DFT results

As6 Ca3 Hf2 Y1 (C2/m) | r²SCAN | ρλ figure of merit along the worst transport axis: 65.1 ×10⁻¹⁶ Ω m²
Cr1 Ni2 Rh3 (Cmmm) | r²SCAN | Cr–Rh nearest-neighbor distance: 2.56 Å | Ni–Rh nearest-neighbor distance: 2.57 Å
Ca8 Mg2 Pd1 (C2/m) | r²SCAN | plasma frequency: 3.10 eV | RMS Fermi velocity: 3.57 ×10⁵ m/s | bulk resistivity × electron mean free path: 20.0 ×10⁻¹⁶ Ω m² | minimum plasma energy ħω_p: 3.03 eV | plasma frequency along the direction where it is highest: 3.15 eV | ρλ product along the best axis: 18.8 ×10⁻¹⁶ Ω m²
Ga1 Li1 Se4 Zn2 (I-42m) | PBEsol | lattice constant a: 5.714 Å | c lattice constant: 11.13 Å | ρ: 4.784 g cm⁻³ | average nearest-neighbor distance ⟨d_NN⟩: 2.439 Å | mean separation ⟨d⟩ between zinc and its 4 closest neighbors: 2.447 Å
Ag1 Cl6 K2 Rh1 (P-3m1) | r2SCAN+rVV10 | mean Bader charge on potassium atoms: 0.89 e | mean Bader charge on silver atoms: 0.61 e | mean Bader charge on rhodium atoms: 1.00 e | mean Bader charge on chlorine atoms: -0.56 e
Pd1 Pu1 Sn1 (P6_3/mmc) | r²SCAN | ΔH_f: -0.7 eV per atom
Ir1 Na1 Se2 (P-3m1) | PBEsol | harmonic average of the effective mass of holes over crystal directions: 0.913 mₑ | Voigt–Reuss–Hill shear modulus: 33.59 GPa | E_Hill: 85.68 GPa | elastic stiffness coefficient c11: 146.2 GPa | elastic stiffness coefficient c12: 50.62 GPa
Mn1 O3 Rb3 (P2_1/c) | r2SCAN+U | elastic stiffness C11: 56.1 GPa | elastic stiffness C12: 26.9 GPa | elastic stiffness C13: 34.2 GPa | elastic stiffness C22: 59.5 GPa | elastic stiffness C23: 22.4 GPa | elastic stiffness C33: 63.3 GPa
Ge2 Se1 Te1 (R-3m) | r2SCAN with spin–orbit coupling (remark: The undoped crystal's own electrons and holes change the coefficient by 10 μV/K or more up to 10¹⁸ per cm³ at 600 K and up to 10¹⁹ at 900 K, and the second set's often at heavier doping and lower temperature too. Those values hang on the gap, and on giving electrons and holes the same relaxation time. r2SCAN usually makes a gap too narrow. HSE06 gives these bands a gap of 0.44 eV) | Seebeck coefficient S of the undoped material at room temperature: 188 μV/K | Seebeck coefficient S of the undoped material at 600 K: 92 μV/K | Seebeck coefficient S of the undoped material at 900 K: 45 μV/K
Ca3SiO (Imma), interstitial Ca, in the growth that favours it most | r2SCAN with HSE06 band edges (remark: further charges may be stable) | defect formation energy E^f for a mid-gap Fermi level: 4.38 eV
cubic Cs2AgSbCl6, mobile holes (h⁺) | r2SCAN with spin–orbit coupling | thermoelectric power at room temperature and a carrier density of 1e+18 cm⁻³: 514 μV/K | thermoelectric power at room temperature and a carrier density of 1e+19 cm⁻³: 318 μV/K | thermoelectric power at room temperature and a carrier density of 1e+20 cm⁻³: 146 μV/K | thermoelectric power at room temperature and a carrier density of 1e+21 cm⁻³: 31 μV/K
K2Ag2NiCl6 (C2/m) | r2SCAN+U+rVV10 | Ni–Cl nearest-neighbor distance: 2.40 Å | Ag–Cl nearest-neighbor distance: 2.46 Å | K–Cl nearest-neighbor distance: 3.04 Å
Cu1 Sb1 Yb1 (P6_3mc), (11-20)-oriented surface, 4.5 Å film | PBEsol (remark: doubtful) | surface ionization potential (IP): 3.5 eV
Ge3 Si1 (P2_1/m) | PET-OMat-S+D3(BJ) (machine-learned potential) | V/N: 22 Å³ per atom
In1 Rh2 Sc6 (Immm) | r²SCAN | ρ: 5.11 g cm⁻³
Na2YBiTe4 (P2/m) | DSH | computed minimum vertical band gap: 2.260 eV